First-principles data

r2SCAN predicts that SrCa₂Mg (P4mm) has a unit cell volume (Z = 1) of 161.4 Å³ and a volume per atom of 40.36 Å³.
HISS predicts that SrMg₂H₆ (P-31m) has a unit-cell volume (Z = 1) of 116.4 Å³.
SevenNet-l3i5+D3(BJ) (machine-learned potential) predicts that monoclinic ZnWO₄ has a volume of the conventional unit cell of 136.0 Å³, a number of atoms in the cell of 12 and a volume per atom of 11.33 Å³.
SevenNet-0 (machine-learned potential) predicts that Ba₂IrO₄ (P2/m) has a cell volume of 139.4 Å³ and a number of atoms in the cell of 7.